Sr3LaAg4 (space group P4/mmm) / r²SCAN / wavelength of the reflectance dip 610 nm / dip reflectance 42 %
InCu4Sc5 (space group P4/mmm) / r²SCAN / wavelength of the reflectance dip 440 nm / dip reflectance 36 %
GaCoMo (space group I4mm) / r²SCAN / wavelength of the reflectance dip 460 nm / dip reflectance 54 %
OsHoB4 (space group Pbam) / r²SCAN / wavelength of the reflectance dip 700 nm / dip reflectance 37 %
Ca2AlGe (space group Amm2) / r²SCAN / wavelength of the reflectance dip 500 nm / dip reflectance 36 %
AgAc2O4 (space group I4/mmm) / r²SCAN / wavelength of the reflectance dip 560 nm / dip reflectance 6 %
IrRhLa3 (space group C2/m) / r²SCAN / wavelength of the reflectance dip 540 nm / dip reflectance 44 %
Co2Si3P (space group P-4m2) / r²SCAN / wavelength of the reflectance dip 660 nm / dip reflectance 31 %